Calculated properties

We ran r2SCAN meta-GGA on Hf2RhGe2 (space group P4/mbm) and found that its resistivity times mean free path along worst axis is 76.4 ×10⁻¹⁶ Ω m².